| crystal | symmetry | method | remark | result |
|---|---|---|---|---|
| ordered ZnSe0.5Te0.5 | P3m1 | Stillinger-Weber (force field) | - | unit cell volume 102.6 Å³; number of atoms in the cell 4 |
| Ag2Ga2S3Se | P1 | GGA-PBE | - | unit cell volume 183.6 Å³; number of formula units Z 1 |
| Ba2CaMg6Sb6 | P-31m | PET-OMat-S (machine-learned potential) | - | unit cell volume (Z = 1) 477.6 Å³ |
| Pt6InGa5 | Pmmn | r²SCAN | - | unit cell volume 417.4 Å³; number of atoms in the cell 24; volume per atom 17.39 Å³ |
| BaFePu2N4 | Cmcm | r²SCAN | - | unit cell volume (Z = 4) 498.9 Å³ |
| Ge2BiAsTe5 | P3m1 | rev-vdW-DF2 | - | unit cell volume (Z = 1) 263.7 Å³; volume per atom 29.30 Å³ |
| HfNbO4 | P-4m2 | GGA-PBE | - | unit cell volume (Z = 1) 65.89 Å³; volume per atom 10.98 Å³ |
| MgTi3Fe4 | R-3m | SevenNet-0 (machine-learned potential) | - | unit cell volume (hexagonal axes, 24 atoms) 316.5 Å³ |
| CsAgCl2 | Amm2 | r²SCAN+rVV10 | - | unit cell volume (16 atoms) 460.2 Å³; volume per atom 28.76 Å³ |
| TiVSi2 | Cmmm | GGA-PBEsol | - | unit cell volume 107.0 Å³; number of atoms in the cell 8 |
| TiHfCN | I-4m2 | GGA-PBEsol | - | unit cell volume 173.0 Å³; number of formula units Z 4 |
| orthorhombic NiGe | Pnma | GGA-PBEsol | - | unit cell volume 105.0 Å³; number of formula units Z 4 |
| Cs2Te3 | Cmc21 | r²SCAN+rVV10 | - | unit cell volume 892.0 Å³; number of atoms in the cell 20 |
| α-MnAs | P63/mmc | r²SCAN | - | unit cell volume (4 atoms) 69.44 Å³; volume per atom 17.36 Å³ |
| TiZrW2C4 | P2/m | r²SCAN | - | unit cell volume 86.97 Å³; number of formula units Z 1 |
| KTi3N4 | P3m1 | r²SCAN | - | unit cell volume (8 atoms) 89.52 Å³; volume per atom 11.19 Å³ |
| ordered In0.5Al0.5P0.25Sb0.75 | Cmm2 | MACE-MPA-0 (machine-learned potential) | - | unit cell volume (16 atoms) 481.4 Å³; volume per atom 30.09 Å³ |
| BeZn2OTe2 | P63mc | PBE0 | - | unit cell volume (12 atoms) 254.1 Å³; volume per atom 21.17 Å³ |
| ordered PbCdSe0.5Te1.5 | Pm | MS0 | - | unit cell volume (8 atoms) 275.6 Å³ |
| RuWO4 | I41md | SOGGA | - | unit cell volume 258.2 Å³; number of formula units Z 4 |
| tetragonal WSi2 | I4/mmm | r²SCAN+D4 | - | unit cell volume (Z = 2) 79.86 Å³ |
| Hf2Si2SO7 | Cm | GGA-PBE | - | unit cell volume (Z = 2) 302.8 Å³ |
| Cs3GeCl6 | P21/c | r²SCAN+rVV10 | - | unit cell volume 694.2 Å³; number of atoms in the cell 20 |
| PdPtCo2O4 | P2/m | PET-MAD-S 1.6 (machine-learned potential) | - | unit cell volume 81.88 Å³; number of formula units Z 1 |
| Cs4FeS5 | P-1 | r²SCAN+rVV10 | - | unit cell volume 711.0 Å³; number of formula units Z 2; volume per atom 35.55 Å³ |
| TiNbP2 | R3m | HSE | - | unit cell volume (hexagonal axes) 185.8 Å³; number of formula units Z 3 |
| SnSiO4 | Pnc2 | rigid-ion Morse (force field) | doubtful: it relaxed to a cell whose proportions differ from the given one's by over 8% | unit cell volume 126.3 Å³; number of formula units Z 2 |
| Ga4NAs2P | R3m | PET-OMat-S (machine-learned potential) | - | unit cell volume (hexagonal axes) 478.3 Å³; number of atoms in the cell 24 |
| Co6InGe | P4/mmm | r²SCAN | - | unit cell volume (Z = 1) 97.60 Å³ |
| LiNiH3 | Cmcm | r²SCAN | - | unit cell volume (Z = 4) 134.2 Å³ |
| Cu27Se20 | R3m | r²SCAN+rVV10 | - | unit cell volume (hexagonal axes) 2562 Å³; number of atoms in the cell 141; volume per atom 18.17 Å³ |
| CaCu2Si2 | I4/mmm | LDA | - | unit cell volume 153.5 Å³; number of atoms in the cell 10 |